- LiIrGe (#43): r²SCAN cell volume 310.1 Å³, number of formula units Z 8
- LiTl4F5 (I4/m): r²SCAN unit cell volume (20 atoms) 364.2 Å³
- AlSc7N8 (R-3m): SevenNet-0 (machine-learned potential) volume of the unit cell (hexagonal axes, 48 atoms) 530.4 Å³
- FeThF6 (#2): r2SCAN+U unit cell volume 129.5 Å³, number of formula units Z 1, volume per atom 16.19 Å³